Simulation summary

[r2SCAN+rVV10 with HSE06 band edges] ScInS3 in Cmc21, Sc vacancy, in the growth that favours it most (remark: further charges may be stable): formation energy at the VBM for charge state +3 = 1.91 eV, formation energy at the VBM for charge state +1 = 1.92 eV, formation energy at the VBM for charge state 0 = 2.83 eV, formation energy at the VBM for charge state -1 = 3.42 eV, formation energy at the VBM for charge state -2 = 4.61 eV, formation energy at the VBM for charge state -3 = 5.88 eV
[r2SCAN] Na2YInO4 in P2/m: mean atoms-in-molecules (AIM) charge on Na = 0.87 e, mean atoms-in-molecules (AIM) charge on Y = 2.17 e, mean atoms-in-molecules (AIM) charge on In = 1.85 e, mean atoms-in-molecules (AIM) charge on O = -1.44 e
[r2SCAN] Rh2Al5 in P6_3/mmc, at 300 kelvin (remark: metallic, and in good metals electrons carry most of the heat; the lattice part leaves out scattering by electrons, so may be too high): carrier thermal conductivity at 300 K according to the Wiedemann–Franz law = 32 W m-1 K-1, κ_L along a = 4.8 W m-1 K-1, b-direction phonon thermal conductivity k_ph = 4.8 W m-1 K-1, phonon thermal conductivity parallel to c = 6.2 W m-1 K-1
[HSE06] Si→P substitution at the PdSi(001)/Si(111) junction interface, 1.3×10¹⁴ atoms/cm² (remark: a nearly equal site gives another shift; an idealized interface; the same calculation in r2SCAN failed its lab check): electron barrier height = 0.76 eV, Schottky barrier height for holes = 0.39 eV
[r2SCAN] BaSrHf2O6 in I-42m (remark: has imaginary modes): optical permittivity ε_opt = 4.21, refractive index = 2.05, birefringence magnitude = 0.017, below-bandgap Fresnel reflectance = 0.119, electronic polarizability = 17.5 Å³ per formula unit, highest polar LO phonon frequency = 701 cm^-1
[r2SCAN+rVV10] F-43m ZnSe(110) on P4mm PbTiO3(100): interfacial work of separation = 0.572 J/m2, smallest cross-interface atomic separation = 2.01 angstrom, interfacial dipole shift = 0.503 eV
[r2SCAN] CaPdCd2 in Pnma: density of states at the Fermi energy = 0.48 per eV per atom
[r2SCAN] CaAu2Zn3 in P6/mmm (remark: metallic, and in good metals electrons carry most of the heat): ratio of bulk to shear moduli (K/G) = 2.52, longitudinal elastic wave velocity (v_l) = 3.82 km s⁻¹, v_t = 1.95 km s⁻¹, v_m = 2.18 km s⁻¹, Debye temperature (Θ_D) = 246 K, minimum lattice thermal conductivity κ_min = 0.62 W m-1 K-1
[r2SCAN] Ca2AgRh3O8 in R3m (remark: may be too low, without LO-TO splitting): phonon cutoff frequency = 632 cm^-1
[r2SCAN] LaMn2Al3 in P6/mmm: saturation magnetization = 0.73 T, spin polarization P at the Fermi energy = -18 %
[r2SCAN] Sc2Co3Ga in R-3m, at 10 GPa (remark: without LO-TO splitting): maximum zone-center phonon frequency (no LO-TO splitting) = 383 cm^-1
[G0W0 with the Bethe-Salpeter equation (from r2SCAN)] wollastonite (CaSiO3) in P-1: lowest direct exciton energy (G0W0+BSE) = 7.30 eV, computed exciton binding energy included in the optical gap = 0.94 eV
[r2SCAN+rVV10 with HSE06 band edges] Fm-3m Xe(110) on F-43m NbRuSb(110): valence band discontinuity ΔE_v (positive if higher in Xe) = -4.37 eV, conduction band discontinuity ΔE_c (positive if higher in Xe) = 1.60 eV
[r2SCAN] PdGe2Si21O48 in C2, (100)-oriented surface: surface ionization potential = 6.94 eV
[r2SCAN+rVV10] Pb (001) deposited on WO2 (111) (tugarinovite type): interfacial work of separation = 0.75 J/m2, W_ad (capped at 2γ_metal) = 0.75 J/m2, angle of contact = 52 °, metal–substrate distance = 2.24 angstrom
[r2SCAN] GdTaC2 in R-3m: rigidity modulus = 156 GPa, Young modulus = 376 GPa
[G0W0 from r2SCAN (with r2SCAN's spin-orbit coupling added)] PbBi2Se4 in R-3m: computed E_g^dir (G0W0+SOC) = 0.31 eV, lowest direct bandgap relative to the fundamental bandgap (one-shot GW with spin-orbit interaction) = 0.00 eV
[r2SCAN] Zr2TaC3 in I4/mmm: EFG tensor eigenvalue V_zz for Zr = 2.62 ×10²¹ V/m², Zr quadrupolar asymmetry parameter η_Q = 0.00, magnitude of the Zr quadrupole coupling constant = 11.1 MHz, highest Zr NQR frequency = 3.34 MHz, EFG tensor eigenvalue V_zz for Ta = -21.0 ×10²¹ V/m², Ta quadrupolar asymmetry parameter η_Q = 0.00
[HSE06] fluorite-type NiSi2, ε_biax = +2% in the (001) plane, all other strains zero: lowest zone-center optical phonon frequency (negative if imaginary) = 285.9 cm^-1
[r2SCAN+rVV10 shifted to the HSE06 gap] C8H4N2 in Pmn2_1: n(0) = 1.82, optical permittivity ε_opt = 3.31, real part of the complex refractive index at 589 nm = 1.88, double refraction at long wavelengths = 0.362, Δn(589 nm) = 0.407, Abbe's number = 17
[r2SCAN] HfTi3Pd2 in P4mm: density of states at the Fermi level with spin-orbit coupling = 0.62 per eV per atom
[r2SCAN] Li3Ga(BO3)2 in P-1: formation energy relative to the convex hull = 14 meV atom⁻¹, cohesive energy (E_coh) = 5.52 eV per atom, density = 2.97 g/cm3
[r2SCAN] BaSr15 in P4/mmm: average Bader volume of Ba = 51.8 Å3, average Bader volume of Sr = 58.3 Å3
[r2SCAN+SOC] Cu2TiTe3 in C2/m (remark: The undoped crystal's own electrons and holes change the coefficient by 10 μV/K or more up to 10²⁰ per cm³ at 300 K, up to 10²⁰ at 600 K and up to 10²⁰ at 900 K, and the second set's often at heavier doping and lower temperature too. Those values hang on the overlap, and on giving electrons and holes the same relaxation time. r2SCAN can close a real gap): thermopower S (undoped, best-conducting direction, 300 K) = 22 uV/K, thermopower S (undoped, best-conducting direction, 900 K) = 11 uV/K, intrinsic thermopower along the second most conductive direction at 300 K = 51 uV/K, intrinsic thermopower along the second most conductive direction at 600 K = 78 uV/K, intrinsic thermopower along the second most conductive direction at 900 K = 75 uV/K